formula & space group & case & functional & Seebeck coefficient at 300 K and a carrier concentration of 1e+18 cm⁻³ [uV/K] & Seebeck coefficient at 300 K and a carrier concentration of 1e+19 cm⁻³ [uV/K] & Seebeck coefficient at 300 K and a carrier concentration of 1e+20 cm⁻³ [uV/K] & Seebeck coefficient at 300 K and a carrier concentration of 1e+21 cm⁻³ [uV/K] \\
\hline
AgZnAsS3 & Cc & electrons & HSE06 + SOC & -527 & -338 & -191 & -83 \\
tristrontium diarsenide & Pnma & free carriers (electrons) & r2SCAN + SOC & -334 & -174 & -126 & -67 \\